When Ba2ZnAs2 (space group Ibam) (element: Ba) is calculated with PET-OMAD, harmonic (on a structure that the potential relaxed and DFT didn't), the upper-to-lower edge frequency ratio of the lowest phonon band gap (machine-learning potential, 1 if no gap) is 1.17, the E_ZP (ML potential) is 19.9 meV/atom, the S_vib (298 K, MLIP) is 221.0 J/(mol K), the harmonic heat capacity at 298 K by a learned potential is 121.5 J/(mol K), the MLIP-predicted mean barium phonon frequency is 77 cm⁻¹ and the rms displacement of Ba along one axis at 298 K from a machine-learned potential is 0.117 Å.
We ran a learned potential, harmonic, on a structure that the potential relaxed and DFT didn't on Ba1 O4 Sn1 Sr1 (space group C2/m, monoclinic) and found that its upper-to-lower edge frequency ratio of the lowest phonon band gap (machine-learning potential, 1 if no gap) is 1.05, its E_ZP (ML potential) is 52.2 meV/atom and its S_vib (298 K, MLIP) is 179.9 J/(mol K).
When As1 Ca1 Pt3 (space group I4mm, tetragonal) (element: Pt) is calculated with a learned potential, harmonic, on a structure that the potential relaxed and DFT didn't, the upper-to-lower edge frequency ratio of the lowest phonon band gap (machine-learning potential, 1 if no gap) is 1.07, the E_ZP (ML potential) is 26.7 meV/atom, the S_vib (298 K, MLIP) is 188.5 J/(mol K), the MLIP-predicted mean platinum phonon frequency is 111 cm⁻¹ and the rms displacement of Pt along one axis at 298 K from a machine-learned potential is 0.075 Å.
When Ba2 Cs1 N8 Nb4 (space group I4/mmm, tetragonal) is calculated with a learned potential, harmonic, on a structure that the potential relaxed and DFT didn't, the upper-to-lower edge frequency ratio of the lowest phonon band gap (machine-learning potential, 1 if no gap) is 1.1, the E_ZP (ML potential) is 60.6 meV/atom and the S_vib (298 K, MLIP) is 369 J/(mol K).
We ran PET-OMAD, harmonic (on a structure that the potential relaxed and DFT didn't) on HfGe2 (space group Cmcm) (element: Ge) and found that its upper-to-lower edge frequency ratio of the lowest phonon band gap (machine-learning potential, 1 if no gap) is 1, its E_ZP (ML potential) is 27.9 meV/atom, its S_vib (298 K, MLIP) is 105.9 J/(mol K), its harmonic heat capacity at 298 K by a learned potential is 71.4 J/(mol K), its MLIP-predicted mean germanium phonon frequency is 166 cm⁻¹ and its rms displacement of Ge along one axis at 298 K from a machine-learned potential is 0.077 Å.
We ran PET-MAD, harmonic (on a structure that the potential relaxed and DFT didn't) on Zr5Sb4 (space group P63/mcm) and found that its upper-to-lower edge frequency ratio of the lowest phonon band gap (machine-learning potential, 1 if no gap) is 1, its E_ZP (ML potential) is 24.8 meV/atom, its S_vib (298 K, MLIP) is 343.8 J/(mol K) and its harmonic heat capacity at 298 K by a learned potential is 216.0 J/(mol K).
When Al1 F12 Li1 Mg2 Na4 (space group R3, rhombohedral) is calculated with a learned potential, harmonic, on a structure that the potential relaxed and DFT didn't, the upper-to-lower edge frequency ratio of the lowest phonon band gap (machine-learning potential, 1 if no gap) is 1.03, the E_ZP (ML potential) is 55.0 meV/atom and the S_vib (298 K, MLIP) is 446 J/(mol K).
We ran PET-MAD, harmonic (on a structure that the potential relaxed and DFT didn't) on Ca1 N2 Nb2 (space group R-3m, rhombohedral) and found that its upper-to-lower edge frequency ratio of the lowest phonon band gap (machine-learning potential, 1 if no gap) is 1.07, its E_ZP (ML potential) is 58.4 meV/atom, its S_vib (298 K, MLIP) is 101.0 J/(mol K) and its harmonic heat capacity at 298 K by a learned potential is 101.5 J/(mol K).
We ran a learned potential, harmonic, on a structure that the potential relaxed and DFT didn't on Ag1 O3 Pd3 (space group Pmm2, orthorhombic) and found that its upper-to-lower edge frequency ratio of the lowest phonon band gap (machine-learning potential, 1 if no gap) is 1.25, its E_ZP (ML potential) is 57.2 meV/atom and its S_vib (298 K, MLIP) is 172.9 J/(mol K).
We ran a learned potential, harmonic, on a structure that the potential relaxed and DFT didn't on Ge1 Mg1 Rh1 (space group Pnma, orthorhombic) (element: Ge) and found that its upper-to-lower edge frequency ratio of the lowest phonon band gap (machine-learning potential, 1 if no gap) is 1, its E_ZP (ML potential) is 33.8 meV/atom, its S_vib (298 K, MLIP) is 94.2 J/(mol K), its MLIP-predicted mean germanium phonon frequency is 185 cm⁻¹ and its rms displacement of Ge along one axis at 298 K from a machine-learned potential is 0.085 Å.
We ran a learned potential, harmonic, on a structure that the potential relaxed and DFT didn't on Cs2 Hg1 S2 (space group I4/mmm, tetragonal) and found that its upper-to-lower edge frequency ratio of the lowest phonon band gap (machine-learning potential, 1 if no gap) is 1.35, its E_ZP (ML potential) is 21.4 meV/atom and its S_vib (298 K, MLIP) is 247.0 J/(mol K).
When As1 Pd3 Sr1 (space group P4mm, tetragonal) is calculated with PET-OMAD, harmonic (on a structure that the potential relaxed and DFT didn't), the upper-to-lower edge frequency ratio of the lowest phonon band gap (machine-learning potential, 1 if no gap) is 1.07, the E_ZP (ML potential) is 24.3 meV/atom, the S_vib (298 K, MLIP) is 201.5 J/(mol K) and the harmonic heat capacity at 298 K by a learned potential is 120.0 J/(mol K).
We ran PET-OMat, harmonic, on a structure that the potential relaxed and DFT didn't on Co3 H2 O10 P2 (space group P-1, triclinic) and found that its upper-to-lower edge frequency ratio of the lowest phonon band gap (machine-learning potential, 1 if no gap) is 1.39, its E_ZP (ML potential) is 113.4 meV/atom and its S_vib (298 K, MLIP) is 231 J/(mol K).
We ran PET-OMat, harmonic (on a structure that the potential relaxed and DFT didn't) on MnIBr (space group P2221) and found that its upper-to-lower edge frequency ratio of the lowest phonon band gap (machine-learning potential, 1 if no gap) is 1.54, its E_ZP (ML potential) is 18.8 meV/atom, its S_vib (298 K, MLIP) is 151.2 J/(mol K) and its harmonic heat capacity at 298 K by a learned potential is 72.6 J/(mol K).
When Ba2CuReO6 (space group Imm2) is calculated with PET-OMat, harmonic (on a structure that the potential relaxed and DFT didn't), the upper-to-lower edge frequency ratio of the lowest phonon band gap (machine-learning potential, 1 if no gap) is 1.12, the E_ZP (ML potential) is 48.9 meV/atom, the S_vib (298 K, MLIP) is 291 J/(mol K) and the harmonic heat capacity at 298 K by a learned potential is 210 J/(mol K).
When Na2 O3 Pd2 (space group P-1, triclinic) (element: Pd) is calculated with PET-MAD, harmonic (on a structure that the potential relaxed and DFT didn't), the upper-to-lower edge frequency ratio of the lowest phonon band gap (machine-learning potential, 1 if no gap) is 1.12, the E_ZP (ML potential) is 57.0 meV/atom, the S_vib (298 K, MLIP) is 154.0 J/(mol K), the harmonic heat capacity at 298 K by a learned potential is 142.1 J/(mol K), the MLIP-predicted mean palladium phonon frequency is 196 cm⁻¹ and the rms displacement of Pd along one axis at 298 K from a machine-learned potential is 0.071 Å.
When As1 Au1 Li1 (space group F-43m, cubic) is calculated with PET-OMAD, harmonic (on a structure that the potential relaxed and DFT didn't), the upper-to-lower edge frequency ratio of the lowest phonon band gap (machine-learning potential, 1 if no gap) is 1.37, the E_ZP (ML potential) is 32.4 meV/atom, the S_vib (298 K, MLIP) is 111.3 J/(mol K) and the harmonic heat capacity at 298 K by a learned potential is 69.3 J/(mol K).
We ran a learned potential, harmonic, on a structure that the potential relaxed and DFT didn't on Cr1 Mn3 O8 Rb1 (space group P-3m1, trigonal) (element: Rb) and found that its upper-to-lower edge frequency ratio of the lowest phonon band gap (machine-learning potential, 1 if no gap) is 1, its E_ZP (ML potential) is 75.3 meV/atom, its S_vib (298 K, MLIP) is 221 J/(mol K) and its MLIP-predicted mean rubidium phonon frequency is 65 cm⁻¹.
When Ir1 Sn1 Ta1 (space group Pnma, orthorhombic) (element: Sn) is calculated with a learned potential, harmonic, on a structure that the potential relaxed and DFT didn't, the upper-to-lower edge frequency ratio of the lowest phonon band gap (machine-learning potential, 1 if no gap) is 1.06, the E_ZP (ML potential) is 24.9 meV/atom, the S_vib (298 K, MLIP) is 115.8 J/(mol K), the MLIP-predicted mean tin phonon frequency is 161 cm⁻¹ and the rms displacement of Sn along one axis at 298 K from a machine-learned potential is 0.073 Å.
When LiTl2CuI4 (space group I-42m) (element: Cu) is calculated with PET-MAD, harmonic (on a structure that the potential relaxed and DFT didn't), the upper-to-lower edge frequency ratio of the lowest phonon band gap (machine-learning potential, 1 if no gap) is 1.18, the E_ZP (ML potential) is 15.5 meV/atom, the S_vib (298 K, MLIP) is 440.8 J/(mol K), the harmonic heat capacity at 298 K by a learned potential is 195.2 J/(mol K), the MLIP-predicted mean copper phonon frequency is 86 cm⁻¹ and the rms displacement of Cu along one axis at 298 K from a machine-learned potential is 0.198 Å.
When BaN2 (barium pernitride) (space group I4/mmm, tetragonal) is calculated with a learned potential, harmonic, on a structure that the potential relaxed and DFT didn't, the upper-to-lower edge frequency ratio of the lowest phonon band gap (machine-learning potential, 1 if no gap) is 1.67, the E_ZP (ML potential) is 64.4 meV/atom and the S_vib (298 K, MLIP) is 78.6 J/(mol K).
When Na5 Pb1 Sb1 (space group Cm, monoclinic) is calculated with PET-OMAD, harmonic (on a structure that the potential relaxed and DFT didn't), the upper-to-lower edge frequency ratio of the lowest phonon band gap (machine-learning potential, 1 if no gap) is 1, the E_ZP (ML potential) is 19.7 meV/atom, the S_vib (298 K, MLIP) is 316.4 J/(mol K) and the harmonic heat capacity at 298 K by a learned potential is 170.1 J/(mol K).
We ran a learned potential, harmonic, on a structure that the potential relaxed and DFT didn't on TeSeO4 (space group P21) and found that its upper-to-lower edge frequency ratio of the lowest phonon band gap (machine-learning potential, 1 if no gap) is 1.22, its E_ZP (ML potential) is 64.8 meV/atom and its S_vib (298 K, MLIP) is 135.6 J/(mol K).
We ran a learned potential, harmonic, on a structure that the potential relaxed and DFT didn't on Ru1 Sb1 Sc1 Tc1 (space group P4/nmm, tetragonal) (element: Sb) and found that its upper-to-lower edge frequency ratio of the lowest phonon band gap (machine-learning potential, 1 if no gap) is 1.19, its E_ZP (ML potential) is 34.6 meV/atom, its S_vib (298 K, MLIP) is 120.0 J/(mol K), its MLIP-predicted mean antimony phonon frequency is 156 cm⁻¹ and its rms displacement of Sb along one axis at 298 K from a machine-learned potential is 0.060 Å.